Simulation summary

At the DFT (r2SCAN) level, Sr5RhAg (space group P21/m) shows a shortest Sr–Rh distance of 3.02 Å and a shortest Sr–Ag distance of 3.24 Å.

At the r2SCAN+U+rVV10 level, Cu2AuF8 (space group P-1) shows a shortest Cu–F distance of 1.88 Å and a shortest Au–F distance of 1.94 Å.

At the DFT (r2SCAN) level, YScZnGa (space group #216) shows a shortest Sc–Zn distance of 2.99 Å, a shortest Y–Ga distance of 2.99 Å and a shortest Y–Zn distance of 2.99 Å.

According to DFT (r2SCAN), TlCu6O8Br (space group #225) has a shortest Cu–O distance of 1.91 Å, a shortest Tl–O distance of 2.31 Å and a shortest Cu–Br distance of 3.25 Å.

At the r2SCAN+rVV10 level, C12H12AlCl2N (space group #4) shows a shortest H–C distance of 1.08 Å, a NN C–C separation of 1.37 Å, a shortest N–C distance of 1.47 Å, a shortest Al–C distance of 1.94 Å and a shortest Al–Cl distance of 2.14 Å.

At the DFT (r2SCAN) level, TaNb6Zn (space group #200) shows a NN Nb–Nb separation of 2.60 Å, a shortest Ta–Nb distance of 2.91 Å and a shortest Nb–Zn distance of 2.92 Å.

According to DFT (r2SCAN), Y4CoIn3 (space group #123) has a shortest Y–Co distance of 2.97 Å and a shortest Y–In distance of 3.27 Å.

According to DFT (r2SCAN), CaMnB4 (space group Pbam) has a NN B–B separation of 1.72 Å, a shortest Mn–B distance of 2.22 Å and a shortest Ca–B distance of 2.60 Å.